DFT results

## tetragonal BaCr2P2 (I4/mmm)
r2SCAN results
total magnetic moment: 0.00 μB per formula unit

## K2AgMg4Ga4NOF24 (Pm)
r2SCAN results
magnetic moment per formula unit: 0.00 μB

## InMoO (P-3)
r2SCAN results
net moment: 0.00 μB/formula unit

## TaAs (I41md)
r2SCAN results
magnetic moment per formula unit: 0.00 μB

## TiRuO3 (R-3m)
v2-sregTM results
total magnetic moment per formula unit: 0.00 μB

## hexagonal RbCuS (P6_3/mmc)
r2SCAN+rVV10 results
magnetic moment per formula unit: 0.00 μB

## tetragonal RbNaO (P4/nmm)
r2SCAN results
net moment: 0.00 μB per formula unit

## orthorhombic Ba(SeH)I (P2_12_12_1)
r2SCAN+rVV10 results
total magnetic moment: 0.00 μB per formula unit

## Cs2Ag2PuSe4 (C2/m)
r2SCAN+rVV10 results
magnetic moment: 0.00 μB per formula unit

## trigonal V2S3Se (P3m1)
PBE+D3(BJ) results
remark: another spin order may be lower
total spin moment: 1.55 μB/formula unit

## Cu3Au-type PtCu3
r2SCAN results
net magnetic moment per formula unit: 0.00 μB

## Rb3BrF2 (P-3m1)
r2SCAN results
magnetic moment: 0.00 μB/formula unit